{"compound": "CdZnTe2", "space_group": "R3m", "system": "F on Te's site, site 3a at 0 0 0.13", "method": "r2SCAN+rVV10 with HSE06 band edges", "(+1/-1) level relative to the valence band maximum [eV]": 1.07, "(+1/-1) level's depth below the conduction band minimum [eV]": 0.62}
{"compound": "Mg₂InSbN₄", "space_group": "Pmn2₁, #31", "system": "zinc-for-indium substitution (ZnIn)", "method": "r2SCAN with HSE06 band edges", "(0/-1) level relative to the valence band maximum [eV]": 0.80, "(0/-1) level's depth below the conduction band minimum [eV]": 1.45}
{"compound": "ordered CdTe₀.₇₅S₀.₂₅", "space_group": "Pmm2, #25", "system": "vacancy on the tellurium sublattice (VTe), Wyckoff 1c, x = 0.5, y = 0, z = 0.27", "method": "DD-RSH-CAM", "remark": "further charges may be stable", "(+2/0) level relative to the valence band maximum [eV]": 1.15, "(+2/0) level's depth below the conduction band minimum [eV]": 0.55}
{"compound": "Cu6SnWSe8", "space_group": "F-43m", "system": "Sn vacancy", "method": "HSE06 hybrid DFT", "(+2/+1) level relative to the valence band maximum [eV]": 0.46, "(+2/+1) level's depth below the conduction band minimum [eV]": 0.59}
{"compound": "orthorhombic SiP2", "space_group": "Pbam", "system": "O on P's site, site 4g at 0.17 0.3 0", "method": "r2SCAN+rVV10 with HSE06 band edges", "(+1/0) level relative to the valence band maximum [eV]": 1.01, "(+1/0) level's depth below the conduction band minimum [eV]": 0.87, "(0/-1) level relative to the valence band maximum [eV]": 1.52, "(0/-1) level's depth below the conduction band minimum [eV]": 0.36}
{"compound": "CaHfTi₂O₇", "space_group": "P-1, #2", "system": "vacancy on the titanium sublattice (VTi), 2i Wyckoff site with reduced coordinates (0.08, 0.48, 0.25)", "method": "HSE06 hybrid DFT", "(+4/+3) level relative to the valence band maximum [eV]": 0.67, "(+4/+3) level's depth below the conduction band minimum [eV]": 3.97, "(-1/-4) level relative to the valence band maximum [eV]": 1.87, "(-1/-4) level's depth below the conduction band minimum [eV]": 2.77}
{"compound": "Ca₃AlP₃", "space_group": "Pnma, #62", "system": "aluminum antisite on the phosphorus site (AlP), Wyckoff 4c, x = 0.04, y = 0.25, z = 0.35", "method": "DD-RSH-CAM", "(-1/-2) level relative to the valence band maximum [eV]": 1.73, "(-1/-2) level's depth below the conduction band minimum [eV]": 0.01}
{"compound": "Sr2SnS4", "space_group": "Ama2", "system": "S vacancy, site 4b at 0.25 0.07 0.81", "method": "HSE06 hybrid DFT", "(+2/0) level relative to the valence band maximum [eV]": 1.32, "(+2/0) level's depth below the conduction band minimum [eV]": 2.28}
{"compound": "a-Al₄₀O₆₀", "system": "beryllium-for-aluminum substitution (BeAl), site-averaged", "method": "HSE06 hybrid DFT", "remark": "this method failed its lab check; a learned potential made the glass; the carrier often lies away from the defect", "(0/-1) level relative to the valence band maximum [eV]": 0.94, "(0/-1) level's depth below the conduction band minimum [eV]": 4.52}
{"compound": "P₂N₆H₁₀S", "space_group": "P2₁/c, #14", "system": "silicon-for-nitrogen substitution (SiN), 4e site (0.01, 0.56, 0.24)", "method": "DD-RSH-CAM", "(+1/-1) level relative to the valence band maximum [eV]": 3.92, "(+1/-1) level's depth below the conduction band minimum [eV]": 3.39}
{"compound": "Sr3Si2As4", "space_group": "C2/c", "system": "Se on As's site, site 8f at 0.24 0.43 0.25", "method": "DD-RSH-CAM", "(+1/0) level relative to the valence band maximum [eV]": 1.56, "(+1/0) level's depth below the conduction band minimum [eV]": 0.03}
{"compound": "NaPrTe2", "space_group": "Fd-3m", "system": "F on Te's site", "method": "r2SCAN+rVV10 with HSE06 band edges", "remark": "4f levels left out", "(+1/0) level relative to the valence band maximum [eV]": 1.60, "(+1/0) level's depth below the conduction band minimum [eV]": 0.02}
{"compound": "MgCd3Se4", "space_group": "P-43m", "system": "Se on Cd's site", "method": "HSE06 hybrid DFT", "(-1/-2) level relative to the valence band maximum [eV]": 1.95, "(-1/-2) level's depth below the conduction band minimum [eV]": 0.08}
{"compound": "zinc silicate phase II", "system": "vacancy on the zinc sublattice (VZn)", "method": "HSE06 hybrid DFT", "(-1/-2) level relative to the valence band maximum [eV]": 1.55, "(-1/-2) level's depth below the conduction band minimum [eV]": 3.18}
{"compound": "a-O₆₆.₆₇Te₃₃.₃₃", "system": "carbon-for-oxygen substitution (CO), site-averaged", "method": "HSE06 hybrid DFT", "remark": "this method failed its lab check; a learned potential made the glass", "(+2/0) level relative to the valence band maximum [eV]": 2.03, "(+2/0) level's depth below the conduction band minimum [eV]": 1.89, "(0/-2) level relative to the valence band maximum [eV]": 2.42, "(0/-2) level's depth below the conduction band minimum [eV]": 1.51}
{"compound": "Cu2HgSnTe2Se2", "space_group": "C2", "system": "Dy on Hg's site", "method": "HSE06 hybrid DFT", "remark": "4f levels left out", "(+1/0) level relative to the valence band maximum [eV]": 0.37, "(+1/0) level's depth below the conduction band minimum [eV]": 0.00}
{"compound": "magnesium oxide (MgO)", "system": "nitrogen–titanium defect pair (NO–TiMg)", "method": "PBE0", "(+2/+1) level relative to the valence band maximum [eV]": 0.76, "(+1/0) level relative to the valence band maximum [eV]": 4.45, "(0/-1) level relative to the valence band maximum [eV]": 6.50}
{"compound": "barium zinc fluoride (BaZnF₄)", "space_group": "Cmc2₁, #36", "system": "zinc interstitial (Znᵢ)", "method": "HSE06 hybrid DFT", "remark": "further charges may be stable", "(+2/0) level relative to the valence band maximum [eV]": 5.20, "(+2/0) level's depth below the conduction band minimum [eV]": 1.94}
{"compound": "Na₂Li(NH₂)₃", "space_group": "P4₂/m, #84", "system": "vacancy on the lithium sublattice (VLi)", "method": "r2SCAN with HSE06 band edges", "remark": "further charges may be stable", "(0/-1) level relative to the valence band maximum [eV]": 1.64, "(0/-1) level's depth below the conduction band minimum [eV]": 2.35}
{"compound": "Ga₂TeS₂", "space_group": "Cc, #9", "system": "vacancy on the sulfur sublattice (VS), Wyckoff site 4a, x = 0.19, y = 0.09, z = 0.61", "method": "HSE06 hybrid DFT", "remark": "further charges may be stable", "(+2/0) level relative to the valence band maximum [eV]": 0.36, "(+2/0) level's depth below the conduction band minimum [eV]": 2.17, "(0/-2) level relative to the valence band maximum [eV]": 1.98, "(0/-2) level's depth below the conduction band minimum [eV]": 0.55}
{"compound": "ordered Sr₀.₅Ca₀.₅F₂", "space_group": "R-3m, #166", "system": "vacancy on the fluorine sublattice (VF), Wyckoff 6c, x = 0, y = 0, z = 0.13", "method": "DD-RSH-CAM", "(+1/0) level relative to the valence band maximum [eV]": 10.51, "(+1/0) level's depth below the conduction band minimum [eV]": 2.47, "(0/-1) level relative to the valence band maximum [eV]": 11.47, "(0/-1) level's depth below the conduction band minimum [eV]": 1.51}
{"compound": "Ag2ScInO4", "space_group": "P-3m1", "system": "Sr on Ag's site", "method": "HSE06 hybrid DFT", "(+1/0) level relative to the valence band maximum [eV]": 2.13, "(+1/0) level's depth below the conduction band minimum [eV]": 0.05}
{"compound": "orthorhombic lutetium molybdate", "system": "fluorine-for-oxygen substitution (FO), 8d site (0.24, 0.32, 0.48)", "method": "r2SCAN with HSE06 band edges", "remark": "further charges may be stable", "(+1/0) level relative to the valence band maximum [eV]": 4.07, "(+1/0) level's depth below the conduction band minimum [eV]": 1.41}
{"compound": "barium tetratitanate (BaTi₄O₉)", "space_group": "Pmmn, #59", "system": "titanium interstitial (Tiᵢ)", "method": "HSE06 hybrid DFT", "remark": "further charges may be stable", "(+4/+3) level relative to the valence band maximum [eV]": 3.35, "(+4/+3) level's depth below the conduction band minimum [eV]": 1.12, "(+3/+2) level relative to the valence band maximum [eV]": 3.54, "(+3/+2) level's depth below the conduction band minimum [eV]": 0.92, "(+2/+1) level relative to the valence band maximum [eV]": 3.77, "(+2/+1) level's depth below the conduction band minimum [eV]": 0.69}